Computed values

Calculations on ScPd₂Ga (Fm3̄m) with r²SCAN yield a root-mean-square Fermi velocity of 6.86 10⁵ m/s. With GFN1-xTB (tight binding), we obtain for Sn2GeSi (Pmm2) a volume of 27.6 Å³/atom. With r²SCAN, we obtain for Ni₂CoGa (P4/mmm) a density of 9.02 g/cm³, a cohesive energy of 4.40 eV/atom and a states at Fermi level of 0.586 per eV per atom. Calculations on KAgH2 (I4/mcm) with HSE06 yield a calculated band gap of 0.93 eV. With r2SCAN+U+rVV10, we obtain for O3-NaTiO2 (R-3m) a density of 3.91 g/cm³ and an energy above competing phases of -27 meV/atom. Calculations on calcium thiocyanate (Ca(SCN)₂) (C2/c) with r2SCAN+rVV10 yield a formation energy of -0.54 eV/atom. With PBEsol, from the Fermi surface, we obtain for Zr₂P₃S (P4mm) a mean plasma frequency of 4.68 eV. Calculations on CaMnZnGe₂ (I4̄m2) with r²SCAN yield a largest atomic moment of 3.71 μB, a magnetisation of 0.46 T, a size of the spin polarisation at Fermi level of 43 % and a lead of parallel spins over the best other order of 6 meV per magnetic atom. With r²SCAN, we obtain for MnCo₄Al (Cmmm) a formation energy of -0.24 eV/atom. Calculations on beta-cuprous mercuric iodide with r2SCAN+rVV10 yield a formation energy of -0.25 eV/atom. With r2SCAN+U+rVV10, we obtain for MnTiBr₅ (C222₁) a formation energy of -1.31 eV/atom. Calculations on copper antimony ditelluride (CuSbTe₂) (P3m1) with HSE06 yield a net magnetic moment of 0.00 μB/atom. With r²SCAN, we obtain for La2Fe2Ge2N (C2/m) a formation energy of -0.78 eV/atom. Calculations on Cr3SeBr7 (P3m1) with PBEsol+DMFT at 600 K, paramagnetic yield a largest instantaneous local moment along one axis by DMFT of 3.36 μB, a paramagnet's largest lasting local moment along one axis by DMFT of 3.2 μB and a gap of the paramagnet by DMFT of 1.3 eV. With PBEsol, we obtain for α-nickel sulphide (-0.8% axial strain in the [11̄00] direction) a density of states within about 0.2 eV of the Fermi level of 0.620 states/eV per atom, a Drude plasma energy (mean over directions) of 4.685 eV, a resistivity times mean free path, ρλ (mean over directions) of 10.21 10⁻¹⁶ Ω m², an energy relative to the unstrained cell of 0.192 meV/atom and a uniaxial stress, positive in tension of -0.661 GPa. Calculations on RuVN₂ (P6̄m2) with rVV10 yield a formation energy of -0.18 eV/atom. With r²SCAN, we obtain for lanthanum tungsten nitride (LaWN₃) (Pna2₁) a volume of 13.0 Å³/atom. With PBEsol, we obtain for zinc-blende ZnS (F4̄3m) (pressure: 10 GPa) a lattice constant a of 5.176 Å, a density of 4.668 g/cm³, a mean distance to the nearest neighbour of 2.241 Å, a shortest distance from S to its first shell of neighbours of 2.241 Å, a longest distance from S to its first shell of neighbours of 2.241 Å and a change in volume of -9.501 %. As measured, ZnS (α, cubic, F-43m) at ambient pressure has a density of 4.09 g/cm³ (293 K). As measured, ZnS (β (zincblende), F-43m) at ambient pressure has a = 5.436 Å. With PET-OMat-S (machine-learned potential), we obtain for CdZn₂SSe₂ (I4̄m2) (remark: doubtful) a mean lattice thermal conductivity at 300 K of 6.140 W/(m K), a lattice thermal conductivity across the c axis at 300 K of 6.581 W/(m K) and a mean lattice thermal conductivity at 300 K with a single isotope of each element of 6.293 W/(m K). Calculations on CsGa₂Ge₃SiTe₂ (Amm2) with r²SCAN yield a formation energy of -0.33 eV/atom. With PBE, we obtain for FeNi (Pm-3m) a density of 8.18 g/cm³, an energy above competing phases of 149 meV/atom, a cohesive energy of 4.75 eV/atom and a states at Fermi level of 1.50 per eV per atom. Experiment gives FeNi (tetrataenite, P4/mmm) a density of 8.28 g/cm³. Calculations on vacancy-ordered double perovskite rubidium hexabromopalladate(IV) (Fm3̄m) with HSE06@PBE yield a calculated smallest direct gap of 1.459 eV. Calculations on Ba₂LuBiO₆ (I4/m) with PBE yield a density of 7.87 g/cm³, an energy above competing phases of -79 meV/atom and a cohesive energy of 5.33 eV/atom. With PBE, we obtain for B2 ZrRu (Pm3̄m) a density of states within about 0.2 eV of the Fermi level of 0.310 states/eV per atom, a mean Fermi velocity of 6.119 10⁵ m/s, a shear modulus (Hill average) of 79.73 GPa, a Young's modulus (Hill average) of 208.8 GPa, an elastic constant C11 of 331.2 GPa and an elastic constant C12 of 108.4 GPa.